When Mg2ScTaO6 [R3] (at 600 K) is calculated with r2SCAN, the median mean free path Λ of thermal energy carriers is 29 nm, the median phonon group velocity (heat-carrying modes) is 3.8 km s⁻¹ and the median phonon scattering time for heat-carrying modes is 5.6 ps.
When B1 strontium monoselenide (at 600 K) is calculated with r2SCAN+rVV10, the median mean free path Λ of thermal energy carriers is 19 nm, the median phonon group velocity (heat-carrying modes) is 2.2 km s⁻¹ and the median phonon scattering time for heat-carrying modes is 7.2 ps.
When Sr3CoScO6 [R-3c] (at 600 K) is calculated with r2SCAN+U, the median mean free path Λ of thermal energy carriers is 9.6 nm, the median phonon group velocity (heat-carrying modes) is 3.6 km s⁻¹ and the median phonon scattering time for heat-carrying modes is 3.1 ps.
When AgPtO2 [P2/m] (at 300 K) is calculated with r2SCAN, the median mean free path Λ of thermal energy carriers is 19 nm, the median phonon group velocity (heat-carrying modes) is 2.5 km s⁻¹ and the median phonon scattering time for heat-carrying modes is 7.4 ps.
When NaSr2AlP3 [C2/m] (at 300 K) is calculated with r2SCAN, the median mean free path Λ of thermal energy carriers is 30 nm, the median phonon group velocity (heat-carrying modes) is 2.8 km s⁻¹ and the median phonon scattering time for heat-carrying modes is 11 ps.
When La3ZnAlS7 [P63] (at 300 K) is calculated with r2SCAN, the median mean free path Λ of thermal energy carriers is 36 nm, the median phonon group velocity (heat-carrying modes) is 2.4 km s⁻¹ and the median phonon scattering time for heat-carrying modes is 13 ps.
We ran r2SCAN on zircon-type lanthanum orthovanadate (at 600 K) and found that its median mean free path Λ of thermal energy carriers is 16 nm, its median phonon group velocity (heat-carrying modes) is 3.4 km s⁻¹ and its median phonon scattering time for heat-carrying modes is 4.5 ps.
We ran r2SCAN on disodium hexatitanate [C2/m] (at 300 K) and found that its median mean free path Λ of thermal energy carriers is 1.4 nm, its median phonon group velocity (heat-carrying modes) is 2.9 km s⁻¹ and its median phonon scattering time for heat-carrying modes is 0.50 ps.